{"formula": "Y3InO6", "sg": "Cmc21", "case": "at 600 K", "xc": "r2SCAN meta-GGA", "κL along a [W/m-K]": 1.9, "κL,b [W/m-K]": 1.6, "c-axis phonon thermal conductivity kph [W/m-K]": 2.4}
{"formula": "MgSb2O6", "sg": "P42/mnm, no. 136", "case": "absolute temperature 600 K", "xc": "r2SCAN meta-GGA", "phonon thermal conductivity [W/m-K]": 12, "phonon thermal conductivity of the isotopically pure crystal [W/m-K]": 13, "polycrystalline lattice thermal conductivity (100 nm grain size) [W/m-K]": 7.9, "thermal diffusivity α (lattice only) [mm²/s]": 3.7, "ρc_v [MJ/(m³ K)]": 3.35, "Cv-weighted anharmonic phonon linewidth as % of frequency": 1.7}
{"formula": "Y2Si2O7", "sg": "P21/m", "case": "at 600 K", "xc": "r2SCAN meta-GGA", "κL along a [W/m-K]": 3.6, "κL,b [W/m-K]": 4.1, "c-axis phonon thermal conductivity kph [W/m-K]": 3.8}
{"formula": "Ag2Ga2GeO6", "sg": "C2/m", "case": "at 300 K", "xc": "r2SCAN meta-GGA", "phonon thermal conductivity [W/m-K]": 17, "phonon thermal conductivity of the isotopically pure crystal [W/m-K]": 17, "polycrystalline lattice thermal conductivity (100 nm grain size) [W/m-K]": 9.8, "thermal diffusivity α (lattice only) [mm²/s]": 6.8, "ρc_v [MJ/(m³ K)]": 2.50, "Cv-weighted anharmonic phonon linewidth as % of frequency": 1.7}
{"formula": "Lu2GeO5", "sg": "Pnma, no. 62", "case": "absolute temperature 300 K", "xc": "r2SCAN meta-GGA", "κL along a [W/m-K]": 7.3, "κL,b [W/m-K]": 12, "c-axis phonon thermal conductivity kph [W/m-K]": 7.5}
{"formula": "NiBSe3", "sg": "C2/m, no. 12", "case": "absolute temperature 300 K", "xc": "r²SCAN+rVV10", "κL along a [W/m-K]": 52, "κL,b [W/m-K]": 46, "c-axis phonon thermal conductivity kph [W/m-K]": 6.7}
{"formula": "SnAl4S7", "sg": "Pmn21, no. 31", "case": "absolute temperature 600 K", "xc": "r2SCAN meta-GGA", "κL along a [W/m-K]": 1.5, "κL,b [W/m-K]": 1.7, "c-axis phonon thermal conductivity kph [W/m-K]": 2.3}
{"formula": "Nb3Sb2Te5", "sg": "I-43m, no. 217", "case": "absolute temperature 600 K", "xc": "r2SCAN meta-GGA", "phonon thermal conductivity [W/m-K]": 5.0, "phonon thermal conductivity of the isotopically pure crystal [W/m-K]": 5.1, "polycrystalline lattice thermal conductivity (100 nm grain size) [W/m-K]": 3.1, "thermal diffusivity α (lattice only) [mm²/s]": 3.0, "ρc_v [MJ/(m³ K)]": 1.69, "Cv-weighted anharmonic phonon linewidth as % of frequency": 0.99}
{"formula": "PbSnS3", "sg": "Pnma", "case": "at 300 K", "xc": "r²SCAN+rVV10", "phonon thermal conductivity [W/m-K]": 1.7, "phonon thermal conductivity of the isotopically pure crystal [W/m-K]": 1.7, "polycrystalline lattice thermal conductivity (100 nm grain size) [W/m-K]": 1.3, "thermal diffusivity α (lattice only) [mm²/s]": 1.1, "ρc_v [MJ/(m³ K)]": 1.63, "Cv-weighted anharmonic phonon linewidth as % of frequency": 2.7}
{"formula": "BaCsPS4", "sg": "Pnma, no. 62", "case": "absolute temperature 300 K", "xc": "r²SCAN+rVV10", "phonon thermal conductivity [W/m-K]": 0.58, "phonon thermal conductivity of the isotopically pure crystal [W/m-K]": 0.58, "polycrystalline lattice thermal conductivity (100 nm grain size) [W/m-K]": 0.50, "thermal diffusivity α (lattice only) [mm²/s]": 0.44, "ρc_v [MJ/(m³ K)]": 1.30, "Cv-weighted anharmonic phonon linewidth as % of frequency": 4.2}
{"formula": "Sr6YMn(BO3)6", "sg": "P-1", "case": "at 300 K", "xc": "r²SCAN+U", "phonon thermal conductivity [W/m-K]": 1.9, "phonon thermal conductivity of the isotopically pure crystal [W/m-K]": 1.9, "polycrystalline lattice thermal conductivity (100 nm grain size) [W/m-K]": 1.6, "thermal diffusivity α (lattice only) [mm²/s]": 0.84, "ρc_v [MJ/(m³ K)]": 2.29, "Cv-weighted anharmonic phonon linewidth as % of frequency": 2.7}
{"formula": "AuCdRbS2", "sg": "Pcca, no. 54", "case": "absolute temperature 300 K", "xc": "r²SCAN+rVV10", "κL along a [W/m-K]": 0.54, "κL,b [W/m-K]": 0.67, "c-axis phonon thermal conductivity kph [W/m-K]": 0.59}
{"formula": "Ga2SrB2O7", "sg": "Cmcm, no. 63", "case": "absolute temperature 300 K", "xc": "r2SCAN meta-GGA", "κL,b [W/m-K]": 2.7, "c-axis phonon thermal conductivity kph [W/m-K]": 2.8}
{"formula": "CrYTeO6", "sg": "P-31c, no. 163", "case": "absolute temperature 300 K", "xc": "r²SCAN+U", "κL along a [W/m-K]": 14, "κL,b [W/m-K]": 14, "c-axis phonon thermal conductivity kph [W/m-K]": 9.5}
{"formula": "orthorhombic RuB2", "case": "absolute temperature 600 K", "xc": "r2SCAN meta-GGA", "remark": "metallic, and in good metals electrons carry most of the heat; by r2SCAN, their part is 26 W/(m K) at 300 K; the lattice part leaves out scattering by electrons, so may be too high", "phonon thermal conductivity [W/m-K]": 19, "phonon thermal conductivity of the isotopically pure crystal [W/m-K]": 21, "polycrystalline lattice thermal conductivity (100 nm grain size) [W/m-K]": 14, "thermal diffusivity α (lattice only) [mm²/s]": 4.6, "ρc_v [MJ/(m³ K)]": 4.09, "Cv-weighted anharmonic phonon linewidth as % of frequency": 1.0}
{"formula": "Ga2MnSe4", "sg": "I-42m, no. 121", "case": "absolute temperature 300 K", "xc": "r2SCAN meta-GGA", "phonon thermal conductivity [W/m-K]": 8.9, "phonon thermal conductivity of the isotopically pure crystal [W/m-K]": 9.1, "polycrystalline lattice thermal conductivity (100 nm grain size) [W/m-K]": 4.7, "thermal diffusivity α (lattice only) [mm²/s]": 5.7, "ρc_v [MJ/(m³ K)]": 1.57, "Cv-weighted anharmonic phonon linewidth as % of frequency": 0.80}
{"formula": "Nb(S2)(P2S6)", "sg": "Cmce", "case": "at 300 K", "xc": "r²SCAN+rVV10", "κL along a [W/m-K]": 3.6, "κL,b [W/m-K]": 1.9, "c-axis phonon thermal conductivity kph [W/m-K]": 0.55}
{"formula": "In2BaSi3O10", "sg": "P21/m, no. 11", "case": "absolute temperature 300 K", "xc": "r2SCAN meta-GGA", "κL along a [W/m-K]": 3.8, "κL,b [W/m-K]": 3.1, "c-axis phonon thermal conductivity kph [W/m-K]": 4.5}
{"formula": "Ca3MgO4", "sg": "Cmmm", "case": "at 300 K", "xc": "r2SCAN meta-GGA", "κL along a [W/m-K]": 7.4, "κL,b [W/m-K]": 6.6, "c-axis phonon thermal conductivity kph [W/m-K]": 7.4}
{"formula": "U3MnRb2O11", "sg": "R-3c, no. 167", "case": "absolute temperature 300 K", "xc": "r²SCAN+U", "phonon thermal conductivity [W/m-K]": 2.3, "phonon thermal conductivity of the isotopically pure crystal [W/m-K]": 2.3, "polycrystalline lattice thermal conductivity (100 nm grain size) [W/m-K]": 1.8, "thermal diffusivity α (lattice only) [mm²/s]": 1.0, "ρc_v [MJ/(m³ K)]": 2.27, "Cv-weighted anharmonic phonon linewidth as % of frequency": 2.9}
{"formula": "SrGeOSe2", "sg": "P212121", "case": "at 300 K", "xc": "r2SCAN meta-GGA", "κL along a [W/m-K]": 1.5, "κL,b [W/m-K]": 0.83, "c-axis phonon thermal conductivity kph [W/m-K]": 0.83}
{"formula": "ordered AlSb0.5P0.5", "sg": "P-4m2, no. 115", "case": "absolute temperature 300 K", "xc": "r²SCAN+rVV10", "κL along a [W/m-K]": 49, "κL,b [W/m-K]": 49, "c-axis phonon thermal conductivity kph [W/m-K]": 33}
{"formula": "Mg2Pd3O8", "sg": "C2/m", "case": "at 600 K", "xc": "r2SCAN meta-GGA", "κL along a [W/m-K]": 6.4, "κL,b [W/m-K]": 16, "c-axis phonon thermal conductivity kph [W/m-K]": 17}
{"formula": "BiCa4NTe", "sg": "Cmcm, no. 63", "case": "absolute temperature 300 K", "xc": "r²SCAN+rVV10", "κL along a [W/m-K]": 3.9, "κL,b [W/m-K]": 2.3, "c-axis phonon thermal conductivity kph [W/m-K]": 3.9}
{"formula": "RbLuS2O8", "sg": "P2/c, no. 13", "case": "absolute temperature 300 K", "xc": "r2SCAN meta-GGA", "phonon thermal conductivity [W/m-K]": 1.3, "phonon thermal conductivity of the isotopically pure crystal [W/m-K]": 1.4, "polycrystalline lattice thermal conductivity (100 nm grain size) [W/m-K]": 1.2, "thermal diffusivity α (lattice only) [mm²/s]": 0.68, "ρc_v [MJ/(m³ K)]": 1.97}
{"formula": "PtCuBi2O6", "sg": "P21/c, no. 14", "case": "absolute temperature 300 K", "xc": "r2SCAN meta-GGA", "phonon thermal conductivity [W/m-K]": 5.6, "phonon thermal conductivity of the isotopically pure crystal [W/m-K]": 5.6, "polycrystalline lattice thermal conductivity (100 nm grain size) [W/m-K]": 3.6, "thermal diffusivity α (lattice only) [mm²/s]": 2.2, "ρc_v [MJ/(m³ K)]": 2.58, "Cv-weighted anharmonic phonon linewidth as % of frequency": 2.3}
{"formula": "rocksaline MoMgN2", "case": "absolute temperature 600 K", "xc": "r2SCAN meta-GGA", "phonon thermal conductivity [W/m-K]": 25, "phonon thermal conductivity of the isotopically pure crystal [W/m-K]": 27, "polycrystalline lattice thermal conductivity (100 nm grain size) [W/m-K]": 18, "thermal diffusivity α (lattice only) [mm²/s]": 6.5, "ρc_v [MJ/(m³ K)]": 3.85, "Cv-weighted anharmonic phonon linewidth as % of frequency": 1.0}
{"formula": "YF3", "sg": "P63/m, no. 176", "case": "absolute temperature 600 K", "xc": "r2SCAN meta-GGA", "phonon thermal conductivity [W/m-K]": 3.6, "phonon thermal conductivity of the isotopically pure crystal [W/m-K]": 3.6, "polycrystalline lattice thermal conductivity (100 nm grain size) [W/m-K]": 3.0, "thermal diffusivity α (lattice only) [mm²/s]": 1.2, "ρc_v [MJ/(m³ K)]": 2.97, "Cv-weighted anharmonic phonon linewidth as % of frequency": 4.6}
{"formula": "CaSr2Te3", "sg": "Immm, no. 71", "case": "absolute temperature 300 K", "xc": "r²SCAN+rVV10", "phonon thermal conductivity [W/m-K]": 7.0, "phonon thermal conductivity of the isotopically pure crystal [W/m-K]": 7.2, "polycrystalline lattice thermal conductivity (100 nm grain size) [W/m-K]": 4.5, "thermal diffusivity α (lattice only) [mm²/s]": 6.1, "ρc_v [MJ/(m³ K)]": 1.14, "Cv-weighted anharmonic phonon linewidth as % of frequency": 1.1}
{"formula": "CsSbP2O8", "sg": "P-3, no. 147", "case": "absolute temperature 600 K", "xc": "r2SCAN meta-GGA", "κL along a [W/m-K]": 1.6, "κL,b [W/m-K]": 1.6, "c-axis phonon thermal conductivity kph [W/m-K]": 0.63}
{"formula": "MgB12C2", "sg": "C2/c, no. 15", "case": "absolute temperature 600 K", "xc": "r2SCAN meta-GGA", "phonon thermal conductivity [W/m-K]": 20, "phonon thermal conductivity of the isotopically pure crystal [W/m-K]": 21, "polycrystalline lattice thermal conductivity (100 nm grain size) [W/m-K]": 14, "thermal diffusivity α (lattice only) [mm²/s]": 4.5, "ρc_v [MJ/(m³ K)]": 4.37, "Cv-weighted anharmonic phonon linewidth as % of frequency": 0.69}
{"formula": "SrAl2O4", "sg": "P63", "case": "at 600 K", "xc": "r2SCAN meta-GGA", "phonon thermal conductivity [W/m-K]": 1.4, "phonon thermal conductivity of the isotopically pure crystal [W/m-K]": 1.4, "polycrystalline lattice thermal conductivity (100 nm grain size) [W/m-K]": 1.4, "thermal diffusivity α (lattice only) [mm²/s]": 0.52, "ρc_v [MJ/(m³ K)]": 2.70, "Cv-weighted anharmonic phonon linewidth as % of frequency": 7.3}